DFT-r2SCAN run on ZrS (P4/nmm), at a temperature of 300 K finished: median v_g of heat-carrying phonons along the direction of lowest κ = 1.5 km/s, τ_median of heat carriers along the axis of smallest κ = 2.9 ps